Within HSE06+SOC, p-type carriers in GaTaO4 (space group C2/m) is found to have a Seebeck coefficient S at T = 300 K and doping concentration 1e+18 cm⁻³ of 745 μV/K, a Seebeck coefficient S at T = 300 K and doping concentration 1e+19 cm⁻³ of 547 μV/K, a Seebeck coefficient S at T = 300 K and doping concentration 1e+20 cm⁻³ of 348 μV/K and a Seebeck coefficient S at T = 300 K and doping concentration 1e+21 cm⁻³ of 152 μV/K. Ag3Al5 (space group P-6m2) was studied in DFT-r2SCAN, where its atomic volume equals 16 Å³ per atom. Within r2SCAN+rVV10, C4H18B2P2 (space group P2_1/c) is found to have a Bader partial charge averaged over C sites of -0.71 e, a Bader partial charge averaged over H sites of -0.15 e, a Bader partial charge averaged over B sites of 1.72 e and a Bader partial charge averaged over P sites of 1.08 e. Within r2SCAN+D3(BJ), C4O2Se4 (space group P2_1/c) is found to have an E_form of 0.0 eV/atom. The (011) surface of SrZr(PO4)2 (space group P-1) (ending in O (out of 3 O) over 2 O (out of 3 O) and O) was studied in DFT-r2SCAN, where its γ_surf equals 0.7 J/m2. LaRh2AsP (space group P4/nmm) was studied in DFT-r2SCAN, where its La 5d orbital occupancy per atom equals 2.2, its mean energy of the filled lanthanum 5d states measured from the Fermi level equals -2.96 eV, its La 4f orbital occupancy per atom equals 0.2, its mean energy of the filled lanthanum 4f states measured from the Fermi level equals -2.10 eV, its Rh 4d orbital occupancy per atom equals 8.3 and its mean energy of the filled rhodium 4d states measured from the Fermi level equals -3.08 eV. Within DFT-r2SCAN, Na4MoO5 (space group I4) is found to have a m_h* (ab plane) of 17 m0 and a hole eff. mass (c direction) of 20 m0. MgNiO2 (space group I4_1/amd) (temperature: 300) was studied in r2SCAN+U (remark: without scattering by spins), where its largest eigenvalue of κ_lat (r2SCAN+U, phonon BTE, T = 300 K) equals 38.87 W m⁻¹ K⁻¹, its directionally averaged isotopically pure lattice thermal conductivity κ_lat at 300 K from the Boltzmann transport equation with r²SCAN+U equals 38.81 W m⁻¹ K⁻¹, its BTE-calculated LTC along the a axis at 300 K using r2SCAN+U equals 38.87 W m⁻¹ K⁻¹, its lattice contribution to the thermal conductivity along b at 300 K (Peierls–Boltzmann equation, r2SCAN with a Hubbard U correction) equals 38.87 W m⁻¹ K⁻¹ and its c-axis lattice thermal conductivity at 300 K from the Boltzmann transport equation with r2SCAN+U equals 35.42 W m⁻¹ K⁻¹. (NH4)2CrCl5·H2O (space group Pnma) was studied in r2SCAN+U+rVV10, where its energy offset ΔE to the next same-spin valence band equals 0.00 eV. Within DFT-r2SCAN, Sm3FeGaS7 (space group P6_3) is found to have a Sm 5d orbital occupancy per atom of 1.8, a Fe 3d orbital occupancy per atom of 6.4, a Fe 3d-band center vs. VBM (occupied states) of -3.24 eV, a Ga 4s orbital occupancy per atom of 0.9, a Ga 4s-band center vs. VBM (occupied states) of -8.64 eV and a Ga 4p orbital occupancy per atom of 1.7. VNi6Al (space group P4/mmm) was studied in DFT-r2SCAN, where its imaginary part of the interband dielectric function at 0.5 eV equals 30, its imaginary part of the interband dielectric function at 0.75 eV equals 70, its imaginary part of the interband dielectric function at 1 eV equals 61, its imaginary part of the interband dielectric function at 1.25 eV equals 59, its imaginary part of the interband dielectric function at 1.5 eV equals 64 and its imaginary part of the interband dielectric function at 2 eV equals 36. Within r2SCAN+rVV10, a Cu3Ge (001) [Pmmn]/Pt (110) [Fm-3m] junction is found to have an interface separation energy of 3.69 J/m2, a shortest nearest-neighbor distance across the interface of 2.38 Å and a Φ(film) − Φ(substrate) of -0.76 eV. Nb(110) on Ru-ended RuSi(111) (caesium chloride structure) was studied in r2SCAN+rVV10, where its interfacial separation equals 1.96 Å. PbCuP2O7 (space group P2_1/c) (at 300 K) was studied in DFT-r2SCAN, where its κ_ph equals 1.3 W m⁻¹ K⁻¹, its κ_L (isotopically pure) equals 1.3 W m⁻¹ K⁻¹, its κ_ph with boundary scattering for 100 nm grains equals 1.1 W m⁻¹ K⁻¹, its lattice thermal diffusivity equals 0.59 mm²/s, its C_V equals 2.20 MJ/(m³ K) and its heat-capacity-weighted anharmonic linewidth-to-frequency ratio in percent equals 3.0. Within DFT-r2SCAN, ordered ZrAs0.2P0.8 (space group Immm) is found to have a ħω_p (intraband, unscreened) of 5.90 eV, a minimum Drude plasma frequency over polarization directions of 5.30 eV, a position of the lowest plasmon resonance of 18.77 eV, a negative of the ratio of the real to the imaginary part of the permittivity at 633 nm of 0.04, a solar-weighted absorptance of an optically thick sample of 41 % and a visible light transmittance of a 10 nm film of 43 %. PtPd3Ni4 (space group I4/mmm) (+1.5% biaxial strain in the (001) plane) was studied in DFT-PBEsol, where its density of states within about 0.2 eV of the Fermi energy equals 1.571 states/eV per atom, its spin polarization near E_F equals -67.39 %, its largest local spin magnetic moment μ_spin equals 0.754 Bohr magnetons, its strain energy E_s equals 3.679 meV/atom and its direction-averaged in-plane stress σ_ip (positive for tension) equals 2.930 GPa. Within DFT-r2SCAN, HfV2C2 (space group R-3m) (+1.5% uniaxial strain along [11-20]) is found to have an atomic volume of 12 Å³ per atom. Within a fit to the RPA's screening (on r2SCAN's bands), GaSCl (space group P2_13) is found to have an inverse screening length of 1.22 Å⁻¹. the (11-20) NaScS2 surface (space group R-3m) (7.4 Å film) was studied in HISS (remark: doubtful: it includes the strain energy of another functional's geometry), where its γ_surf equals 0.8 J/m2. YZrGa4 (space group I-4m2) was studied in DFT-r2SCAN, where its imaginary part of the interband dielectric function at 0.5 eV equals 74, its imaginary part of the interband dielectric function at 0.75 eV equals 22, its imaginary part of the interband dielectric function at 1 eV equals 14, its imaginary part of the interband dielectric function at 1.25 eV equals 15, its imaginary part of the interband dielectric function at 1.5 eV equals 19 and its imaginary part of the interband dielectric function at 2 eV equals 19. Within a learned potential, harmonic, on a structure that the potential relaxed and DFT didn't, ZnB2Se4 (space group I-4) is found to have a lowest zone-center optical phonon frequency (MLIP, imaginary shown as negative) of 106 cm⁻¹, a highest Γ-point phonon frequency without LO-TO splitting (machine-learning potential) of 626 cm⁻¹, a lowest vibrational wavenumber among modes that double the unit cell (machine-learned force field, negative when imaginary) of 64 cm⁻¹, an imaginary soft-mode frequency from an ML potential (most negative value, 0 if none) of 0 cm⁻¹, a phonon ω_max (MLIP) of 675 cm⁻¹ and a ⟨ω_ph⟩ (ML potential) of 290 cm⁻¹. Nb2VW2Mo4 (space group C2/m) was studied in DFT-r2SCAN, where its atomic volume equals 16 Å³ per atom. CuZn8 (space group I4/mmm) was studied in DFT-r2SCAN, where its maximum ρλ over the transport axes equals 7.58 ×10⁻¹⁶ Ω m². Ba5Eu8Zn4O21 (space group I4/m) was studied in DFT-r2SCAN, where its electron density-of-states effective mass equals 10 m0, its effective density of states for electrons at T = 300 K equals 8.2e+20 per cm³, its energy distance to the next-lowest conduction band with the same spin orientation equals 0.00 eV, its energy of the opposite-spin conduction band minimum above the CBM equals 3.29 eV, its effective mass (holes) equals 6.4 m0 and its valence band DOS mass equals 4.8 m0.